Computed values

We ran PBEsol, harmonic on HfNb3C4 [Pm-3m] and found that its PBEsol first phonon gap edge ratio (upper/lower, 1 if gapless) is 2.11, its PBEsol zero-point energy is 71.0 meV/atom and its vibrational entropy at 298 K (PBEsol) is 144.0 J/(mol K). We ran r²SCAN+rVV10 on BaAu2InSe4 [I222] and found that its energy above the ground-state hull is 55 meV/atom, its atomization energy per atom is 3.75 eV atom⁻¹, its N(EF) is 0.30 per eV per atom, its Sommerfeld constant without mass enhancement is 5.68 mJ/(mol K²), its ρ_calc is 7.45 g/cm³ and its ΔHf (incl. SOC) is -0.825 eV atom⁻¹. We ran r2SCAN on ZrPtSi [Pnma] and found that its wavenumber of the lowest-lying optical phonon at the Brillouin zone centre (negative if imaginary) is 76.94 1/cm, its mean linear expansion coefficient α at 300 K is 7.841 ×10⁻⁶ K⁻¹, its mode-averaged Grüneisen parameter at T = 300 K is 2.018, its heat capacity Cp at 300 K is 68.67 J/(mol K) and its S at 298.15 K is 87.78 J/(mol K). We ran PBEsol+DMFT on ReRh2Al3 [P4/mmm] and found that its Sommerfeld parameter γ is 9.162 mJ/(mol K²). We ran PBEsol+DMFT on a (100) film of Hf2Co2In (slab thickness of about 7 Å, indexed in the ordered cell, Co atoms nearest the surface replaced with Ir) and found that its Sommerfeld parameter γ is 10.905 mJ/(mol K²). When MgSiO3 [R32] is calculated with r²SCAN, harmonic, at constant volume, the harmonic heat capacity CV at 298 K (r2SCAN) is 78.5 J/(mol K). In experiments on MgSiO3 (phase not stated), the heat capacity is 19.56 cal/(mol K) (298 K). We ran r2SCAN on Sc4Pt2AuZn [R-3m] and found that its energy above the ground-state hull is 12 meV/atom, its atomization energy per atom is 5.03 eV atom⁻¹, its N(EF) is 0.57 per eV per atom, its Sommerfeld constant without mass enhancement is 10.80 mJ/(mol K²), its ρ_calc is 9.44 g/cm³ and its ΔHf (incl. SOC) is -0.984 eV atom⁻¹. When Sr2Cu2CoO2S2 [I4/mmm] is calculated with r2SCAN, the heat capacity at 50 K and constant volume is 63.9 J/(mol K), the heat capacity at 100 K and constant volume is 129.6 J/(mol K), the heat capacity at 200 K and constant volume is 184.5 J/(mol K), the heat capacity at 298 K and constant volume is 203.4 J/(mol K), the heat capacity at 600 K and constant volume is 218.7 J/(mol K) and the heat capacity at 1000 K and constant volume is 222.3 J/(mol K).